Calculated properties

r2SCAN+U gives NiO₆PdPu (space group P-31c) a convex hull distance ΔE_hull of 97 meV/atom, a density ρ of 8.11 g/cc and a ΔHf (incl. SOC) of -1.651 eV atom⁻¹.
r2SCAN+rVV10 predicts that C2HCl5 (space group P21/c) has a convex hull distance ΔE_hull of 42 meV/atom, a cohesive energy Ec of 3.36 eV atom⁻¹ and a density ρ of 2.09 g/cc.